1. orthorhombic Zr3B4 (Immm): r²SCAN unit cell volume 169.9 Å³, number of formula units Z 2
2. tetragonal PdZrAs2 (P4/nmm): PET-OMAD-S (machine-learned potential) unit cell volume 137.3 Å³, number of atoms in the cell 8
3. Ac2TiO2N2 (I4/mmm): r2SCANh volume of the conventional unit cell (14 atoms) 210.0 Å³, volume per atom 15.00 Å³
4. tetragonal ScPd4CuGa2 (P4/mmm): HSE06 unit-cell volume 119.4 Å³, number of atoms in the cell 8
5. tetragonal Ca2MgAu4Si3 (P-4m2): r²SCAN unit-cell volume (Z = 1) 195.3 Å³, volume per atom 19.53 Å³
6. Nb2CTeSe (P3m1): r2SCAN+rVV10 cell volume 92.50 Å³, number of formula units Z 1
7. Mo2O5 (C2/m): r2SCAN+U volume of the unit cell 192.9 Å³, number of atoms in the cell 14
8. wurtzite indium phosphide (P63mc): r2SCAN+rVV10 volume of the conventional unit cell (Z = 2) 101.9 Å³, volume per atom 25.49 Å³
9. monoclinic Fe4Pt4Pd2MnNi5 (P2/m): r²SCAN unit-cell volume (Z = 1) 209.8 Å³
10. tetragonal Al2SiO4F2 (P42/mnm): r²SCAN unit cell volume 155.7 Å³, number of atoms in the cell 18
11. orthorhombic Sc6Ni2Ru3 (Immm): r²SCAN cell volume 380.2 Å³, number of atoms in the cell 22, volume per atom 17.28 Å³
12. triclinic Hf2SSe3 (P-1): rVV10 cell volume 308.5 Å³, number of formula units Z 2
13. rhombohedral MgZn4S2Se3 (R3m): GGA-PBEsol volume of the unit cell (hexagonal axes, 30 atoms) 653.9 Å³
14. YZr2B3 (Cmcm): r²SCAN unit-cell volume 357.1 Å³, number of atoms in the cell 24
15. cubic perovskite yttrium orthoaluminate (Pm-3m): r²SCAN cell volume 49.83 Å³, number of atoms in the cell 5
16. tetragonal HfZr3Hg2 (P4mm): optB88-vdW volume of the conventional unit cell 131.6 Å³, number of formula units Z 1
17. rhombohedral Mg2CdMoO6 (R3): r²SCAN unit cell volume (hexagonal axes) 333.9 Å³, number of atoms in the cell 30, volume per atom 11.13 Å³
18. tetragonal Sr2HfSnO6 (P4/mcc): SevenNet-l3i5+D3(BJ) (machine-learned potential) cell volume V (Z = 2) 271.9 Å³, volume per atom 13.60 Å³
19. orthorhombic YNiC2 (Amm2): HSEsol unit cell volume (8 atoms) 93.84 Å³
20. trigonal BaMg2P2 (P-3m1): r²SCAN unit cell volume (5 atoms) 125.6 Å³
21. BaSrCaFeS6 (F-43m): GGA-PBEsol cell volume 895.2 Å³, number of formula units Z 4
22. triclinic LiSr2CuGa2Te2O12 (P-1): r2SCAN+U volume of the conventional unit cell (Z = 2) 524.4 Å³
23. hexagonal In2GaAlO6 (P-6m2): r²SCAN volume of the conventional unit cell (10 atoms) 111.9 Å³, volume per atom 11.19 Å³
24. rhombohedral CaLaSe2 (R-3m): rVV10 unit cell volume (hexagonal axes, Z = 3) 334.1 Å³, volume per atom 27.84 Å³
25. Sn2GeTe3 (P-3m1): GGA-PBEsol unit-cell volume 175.6 Å³, number of atoms in the cell 6
26. monoclinic BaPb2SnTe4 (P2/m): SevenNet-l3i5 (machine-learned potential) unit-cell volume 296.9 Å³, number of atoms in the cell 8
27. tetragonal Li2InAlS4 (I-4): r2SCAN+D3(BJ) unit cell volume (16 atoms) 333.3 Å³
28. hexagonal Os6BSi2 (P-62m): GGA-PBEsol volume of the unit cell (9 atoms) 113.2 Å³, volume per atom 12.58 Å³
29. monoclinic Sn3Pb3STe5 (Cm): GGA-PBEsol volume of the unit cell 740.8 Å³, number of atoms in the cell 24, volume per atom 30.87 Å³
30. trigonal ordered Ga0.5Al0.5Sb (P3m1): GGA-PBE cell volume 120.6 Å³, number of atoms in the cell 4, volume per atom 30.14 Å³
31. monoclinic Te2S3 (C2): r2SCAN+rVV10 unit-cell volume (Z = 30) 4296 Å³
32. tetragonal LiMg6MnO8 (P4/mmm): PET-OMat-S (machine-learned potential) volume of the unit cell 153.5 Å³, number of atoms in the cell 16